Calculated properties

Within r2SCAN meta-GGA, the (112) surface of BaCa2Au4 [Immm] (remark: on (112), next to Au and Ca) is found to have a r2SCAN E_act for H2_ads dissociation of 0.49 eV, an Ea(H2(g) dissociative adsorption, r2SCAN) of 0.423 eV and a transition-state energy ETS for dissociative adsorption of H2 (r²SCAN) of 0.42 eV.